First-principles data

| Crystal | Space group | Case | Functional | Result |
|---|---|---|---|---|
| Lu(OH)2Cl | P21/m | - | r²SCAN+rVV10 | energy above hull 0.0 meV/atom; cohesive energy 5.03 eV/atom; density 6.02 g/cm³ |
| monoclinic Ga5Si2Y4 | P2/m, No. 10 | - | DFT-r2SCAN | shear modulus 43.4 GPa; Young's modulus 110 GPa; Poisson ratio 0.27; density 5.46 g/cm³; hydrostatic bulk modulus 79.9 GPa; universal anisotropy index 1.2 |
| monoclinic I2OTa | C2/m, No. 12 | temperature: 300 K | r²SCAN+rVV10 | median speed (heat carriers along the worst direction) 1.0 km/s; median lifetime (heat carriers along the worst direction) 73 ps |
| monoclinic BaIn4Sb2 | C2/m, No. 12 | - | DFT-PBEsol | volume 29.8 Å³/atom |
| orthorhombic Al3CuGa4La2 | C222, No. 21 | Si replacing Ga (site 2 of 3), 1-in-12 replacement | DFT-PBEsol | density of states within about 0.4 eV of the Fermi level 0.331 states/eV per atom |
| La3Bi2Sb | Immm | - | r²SCAN+rVV10 | wavelength (dip in reflectance) 650 nm; reflectance (dip in reflectance) 36 % |
| monoclinic CrN2W | Cm, No. 8 | - | PBEsol+DMFT | largest lasting moment of a d shell in the paramagnet 2.322 μB; largest instantaneous moment of a d shell 2.774 μB |
| tetragonal CdMg2Se4Zn(100) surface | I-42m, No. 121 | 5.9 Å thick film | WC | surface electron affinity 4.94 eV |
| tetragonal AgHg2InTe4 | I-42m, No. 121 | - | HSE06+SOC | undoped Seebeck coefficient with scattering by density of states (300 K) -368 μV/K; undoped Seebeck coefficient with scattering by density of states (600 K) -173 μV/K; undoped Seebeck coefficient with scattering by density of states (900 K) -118 μV/K |
| monoclinic Br2I4Rb2U | C2/m, No. 12 | - | r²SCAN+U | magnetic moment 0.00 μB/atom |
| M-type LuTaO4 | C2/c | O vacancy, site 8f at 0.25 0.47 0.22 | r²SCAN with HSE06 band edges | transition level above valence band (+2/+1) 3.53 eV; transition level below conduction band (+2/+1) 2.19 eV; transition level above valence band (+1/0) 3.83 eV; transition level below conduction band (+1/0) 1.89 eV; transition level above valence band (0/-1) 5.09 eV; transition level below conduction band (0/-1) 0.63 eV |
| niahite (NH4MnPO4·H2O) | - | - | r²SCAN+SOC | magnetic anisotropy constant 0.027 MJ/m³; magnetic anisotropy energy 0.021 meV per magnetic atom |
| hexagonal Co6FeGe | P-6m2, No. 187 | - | DFT (LDA) | bulk modulus 234 GPa |
| rhombohedral As8NiPd3 | R-3, No. 148 | - | DFT-r2SCAN | shear modulus 64.7 GPa; Young's modulus 165 GPa; Poisson ratio 0.28; density 7.66 g/cm³; hydrostatic bulk modulus 123 GPa; universal anisotropy index 0.61 |
| tetragonal Fe6GeIr | P4/mmm, No. 123 | - | r²SCAN+SOC | spin magnetisation 2.03 T |
| rhombohedral CGe6Sn | R3m, No. 160 | - | PET-OMAD-S (machine-learned potential) | lowest optical phonon at the zone centre (negative if imaginary) 46.82 cm⁻¹ |